DFT results

YCoGe<sub>3</sub> (I4mm, tetragonal); r2SCAN meta-GGA; unit cell volume (10 atoms) 174.7 Å³
BaSiO2(OH)2 (Fdd2); DFT (PBE); unit cell volume 806.4 Å³; number of formula units Z 8; volume per atom 12.60 Å³
RbKI2 (Fm-3m); r2SCAN+rVV10; unit cell volume 639.5 Å³; number of formula units Z 4
HgCdS<sub>2</sub> (P3m1, trigonal); r2SCAN+rVV10; unit cell volume 101.3 Å³; number of atoms in the cell 4
Li<sub>2</sub>LaLuSn<sub>2</sub> (P-3m1, trigonal); r2SCAN meta-GGA; unit cell volume 146.5 Å³; number of formula units Z 1
MgSnBi₂ (No. 122); r2SCAN meta-GGA; unit cell volume (Z = 4) 604.6 Å³
CaCuBiTe3 (P21/m); r2SCAN meta-GGA; unit cell volume (12 atoms) 366.6 Å³; volume per atom 30.55 Å³
YHgPb<sub>2</sub> (P4/mmm, tetragonal); r2SCAN meta-GGA; unit cell volume (4 atoms) 106.6 Å³
NbPtGe (Pnma); DFT (PBEsol); unit cell volume (12 atoms) 188.8 Å³
CaAg2SnSe4 (I-42m); DFT-LDA; unit cell volume (16 atoms) 446.8 Å³; volume per atom 27.93 Å³
ZrTi<sub>3</sub>MoC<sub>4</sub> (Cm, monoclinic); MACE-MPA-0 (machine-learned potential); unit cell volume 213.8 Å³; number of atoms in the cell 18
MgEu (Pm-3m, cubic); DFT (PBE); unit cell volume (2 atoms) 63.97 Å³; volume per atom 31.98 Å³
Sc2VO4 (C2/m); r2SCAN+U; unit cell volume (Z = 2) 164.5 Å³
Ag<sub>4</sub>Sn (C2/m, monoclinic); MS-PBEl; unit cell volume (10 atoms) 182.3 Å³; volume per atom 18.23 Å³
ScAuIn (F-43m, cubic); PET-OMAD-S (machine-learned potential); unit cell volume 269.1 Å³; number of atoms in the cell 12
Y<sub>3</sub>AsS<sub>2</sub> (P-3m1, trigonal); PET-OMAD-S (machine-learned potential); unit cell volume 128.5 Å³; number of formula units Z 1; volume per atom 21.41 Å³
C<sub>4</sub>H<sub>3</sub>N<sub>3</sub> (Pc, monoclinic); rVV10; unit cell volume (Z = 2) 207.9 Å³
Sr<sub>2</sub>LaO<sub>3</sub> (Immm, orthorhombic); r2SCAN+rVV10; unit cell volume 202.3 Å³; number of atoms in the cell 12
Hf<sub>3</sub>ZrSe<sub>8</sub> (Immm, orthorhombic); MACE-MPA-0 (machine-learned potential); unit cell volume 639.5 Å³; number of formula units Z 2
KSe<sub>3</sub>Cl (R3m, rhombohedral); PBE+D3(BJ); unit cell volume (hexagonal axes) 459.0 Å³; number of atoms in the cell 15
ZrC<sub>2</sub>N<sub>4</sub> (Pbcn, orthorhombic); r2SCAN+rVV10; unit cell volume (28 atoms) 266.3 Å³
ZrHfO<sub>4</sub> (P-4m2, tetragonal); AM05; unit cell volume (6 atoms) 66.37 Å³; volume per atom 11.06 Å³
RbIO<sub>3</sub> (R3m, rhombohedral); r2SCAN meta-GGA; unit cell volume (hexagonal axes) 280.9 Å³; number of formula units Z 3
Na<sub>3</sub>TaSeS<sub>3</sub> (R3m, rhombohedral); r2SCAN meta-GGA; unit cell volume (hexagonal axes, Z = 3) 570.0 Å³; volume per atom 23.75 Å³
Sr<sub>2</sub>CaInN<sub>3</sub> (P4/mmm, tetragonal); BEEF-vdW; unit cell volume (7 atoms) 139.6 Å³
Ta<sub>2</sub>MoS<sub>6</sub> (P-62m, hexagonal); r2SCAN meta-GGA; unit cell volume (Z = 1) 196.5 Å³; volume per atom 21.83 Å³
LuTeF (R-3m); PET-MAD-S 1.6 (machine-learned potential); unit cell volume (hexagonal axes, 18 atoms) 413.2 Å³
Sc<sub>4</sub>AuHgC<sub>2</sub> (P-6m2, hexagonal); DFT (PBEsol); unit cell volume 135.1 Å³; number of atoms in the cell 8
RbCd<sub>4</sub>P<sub>2</sub>As (R-3m, rhombohedral); MACE-MPA-0 (machine-learned potential); unit cell volume (hexagonal axes) 640.6 Å³; number of formula units Z 3
Cd3S2Se (Fdd2); DFT (PBEsol); unit cell volume 2475 Å³; number of atoms in the cell 96
Heusler LiAg<sub>2</sub>Sn (Fm-3m, cubic); r2SCAN+rVV10; unit cell volume (Z = 4) 285.0 Å³; volume per atom 17.81 Å³
ZnIn<sub>4</sub>Ga (I422, tetragonal); r2SCAN meta-GGA; unit cell volume 276.0 Å³; number of formula units Z 2